ordered AgInSe<sub>0.5</sub>Te<sub>1.5</sub> in C2 was studied in HSE, where its average nearest-neighbor distance around In (CN = 4) equals 2.761 Å.